Calculated properties

tetragonal AlInAs2(112) [zincblende (110)] deposited on cubic ZnGa2O4(110) | r2SCAN+rVV10 | work of separation: 1.36 J/m² | shortest distance across: 1.80 Å | interface dipole: -0.202 eV
cubic ZnTe(110) deposited on cubic AlSb(110) | r2SCAN+rVV10 | work of separation: 1.18 J/m² | shortest distance across: 2.60 Å | interface dipole: -0.0709 eV
orthorhombic YGe(010) deposited on orthorhombic In4Se3(010) | r2SCAN+rVV10 (remark: this method failed a lab check: work of separation) | work of separation: 0.85 J/m²
Ru(0001) bonded to anti-CdI2-structured Ta2C(01−12) | r2SCAN+rVV10 | work of separation: 4.49 J/m² | work of adhesion (at most twice the metal's surface energy): 4.49 J/m² | contact angle: 67 degrees | spacing: 1.92 Å